Q: What does GGA-PBEsol give for a thin (100)-oriented layer of Ca2 Mg1 Pt2 (about 9 Å thick, with Ba for the outermost Ca)?
A: The avg. NN distance r_NN is 2.723 Å, the thickness between the outermost atoms is 7.631 Å and the d_NN between a substituted site and the rest of the film is 2.946 Å.

Task: estimate the r²SCAN result for Cd6 F1 N1 Si1 Sn1 in F-43m (on the lattice of Ca6SnSiNF).
Answer: avg. NN distance r_NN 2.578 Å and avg. NN distance at the Cd site (2 neighbors) 2.414 Å